Simulation summary

Within r²SCAN, AgBiCr2O8 (space group I-4) (remark: signs depend on the cell's orientation) is found to have a NLO coefficient d31 of -20.2 pm/V and a NLO coefficient d14 of 10.4 pm/V.